First-principles data

monoclinic Sc₄GeAsSe₂ (P2/m, No. 10) by r2SCAN → Sc–Ge nearest-neighbor distance 2.67 Å, Sc–As nearest-neighbor distance 2.70 Å, Sc–Se nearest-neighbor distance 2.78 Å
Ca2YbSbO6 (Pc) by r2SCAN → distance to the convex hull 0.0 meV/atom, cohesive energy 5.39 eV/atom, crystallographic density Dx 6.04 g cm⁻³, formation energy E_f calculated with spin–orbit coupling (SOC) -2.822 eV/atom
monoclinic TlSrF₅ (C2/c, No. 15) by r2SCAN shifted to the HSE06 gap → nc(589 nm) 1.46, index of refraction along b at a wavelength of 589 nm 1.49, n(589 nm) for E ⊥ bc 1.51
rhombohedral Ag₃Al (R-3m, No. 166) by r2SCAN (remark: doubtful) → electronic density of states near the Fermi level (within about 0.2 eV) 0.233 states/eV per atom, mean Fermi velocity ⟨vF⟩ 10.46 10⁵ m/s